Computed values

| formula | symmetry | case | functional | remark | result |
|---|---|---|---|---|---|
| CsDy2Ag3Te5 | Cmcm | - | r²SCAN+rVV10 | 4f levels left out | calculated band gap 1.3 eV |
| monoclinic BaO9V4 | P2/c, no. 13 | - | r²SCAN+U | - | percentage lattice strain Δa/a at 1% volume dilatation 0.62; percentage b-axis strain at 1% volumetric strain 0.16; Δc/c (%) per 1% ΔV/V 0.11 |
| Ba4AgAuO6 | Cmcm | - | HSE06 | - | calculated minimum vertical gap between the valence and conduction bands 3.15 eV |
| filled skutterudite P12PrRu4 | - | - | vdW-DF3-opt2 | - | polycrystalline shear modulus G 103 GPa; aggregate Young's modulus 256 GPa; isotropic Poisson ratio ν 0.246; elastic tensor component C11 304 GPa; elastic tensor component C12 99.8 GPa; elastic tensor component C13 99.8 GPa |
| tetragonal Ge3PPt4Sr2 | P-4m2, no. 115 | - | r2SCAN | - | Bader partial charge averaged over Sr sites 1.43 e; Bader partial charge averaged over Pt sites -0.91 e; Bader partial charge averaged over Ge sites 0.33 e; Bader partial charge averaged over P sites -0.22 e |
| NaBa3Ir2O9 | P63/mmc | - | r2SCAN | - | pressure derivative of the band gap 6.7 meV/GPa; calculated bandgap volume deformation potential αV -0.61 eV; calculated V(∂Eg^dir/∂V) -0.90 eV; relative change in magnetic moment per unit volumetric strain, (dM/M)/(dV/V) 0.19; bulk modulus −V(∂P/∂V) 91.1 GPa |
| HfO2-Al2O3-TiO2 glass (molar ratio 75.3:12.4:12.4) | - | - | r²SCAN+rVV10 | a learned potential made the glass | dens. 7.836 g/cm^3; modulus of elasticity 150.032 GPa; mean cationic coordination number ⟨CN⟩ 6.023; average bond length 2.044 angstrom; ΔEf -3.578 eV per atom |
| monoclinic Cu2HgSeSiTe3 | Cm, no. 8 | 300 K | r²SCAN+rVV10 | - | phonon frequency at 50% of cumulative κ_lat (grain size 100 nm) 43 cm^-1; phonon frequency at 90% of cumulative κ_lat (grain size 100 nm) 95 cm^-1 |
| monoclinic In3Ni2Sn3Sr2 | C2, no. 5 | - | HSE06 | - | density of states N(E) averaged over approximately EF ± 0.4 eV 0.336 states/eV per atom; mixing energy relative to SrNiSn3 and SrNiIn3 in the I4mm structure -19.25 meV per atom |
| trigonal Eu2Ni3 | P-3m1, no. 164 | - | PBEsol | - | lowest zone-centre optic mode frequency (negative when imaginary) 43.32 cm^-1 |
| tetragonal PtSc2Sn | P4/mmm, no. 123 | - | r2SCAN | - | atomic volume 20 Å³ per atom |
| orthorhombic Gd2O5Zr | Cmcm, no. 63 | - | r²SCAN with the gap of HSE06, with independent particles | - | 193 nm k value of the film 0.27; index of refraction of the film at 193 nm 2.72 |
| tetragonal Pb2S3SeSn2 | I4/mmm, no. 139 | - | mTASK | doubtful: the gap is so narrow that the bands may be inverted | directionally averaged hole effective mass (harmonic mean) 0.050 m₀ |
| rhombohedral Bi2CuPaS6 | R3, no. 146 | - | r²SCAN shifted to the HSE06 gap + SOC | - | calculated excess of the optical onset over the energy gap 0.04 eV; direct absorption onset at α = 10 μm⁻¹ 1.99 eV; direct optical absorption coefficient α at λ = 589 nm 14 per μm; ideal solar conversion efficiency of a 0.5 micron thick PV cell without phonon-assisted absorption 26.1 % |
| tetragonal Ag4Se4Ti | I-42m, no. 121 | - | r2SCAN | - | powder SHG coefficient 54.1 pm/V; maximum SHG coefficient d for parallel pump and harmonic polarizations 73.9 pm/V; Miller's delta 0.168 pm/V |
| triclinic C30H24CoN8O10 | P-1, no. 2 | - | r²SCAN+rVV10 | - | energy above the convex hull 250 meV per atom; cohesive energy of the solid 5.18 eV per atom; crystallographic density Dx 1.75 g/cm^3 |